[HSE06 fit to orders] KNa₂FeO₃ (potassium sodium iron oxide) (#62), transition: Néel: mean-field Néel temperature T_N from HSE06 energy mapping = 595 K, θ_CW (HSE06, fit to magnetic configurations) = -606 K, magnon bandwidth from HSE06 energy mapping = 61 meV, magnon velocity from HSE06 energy mapping = 28.6 km s⁻¹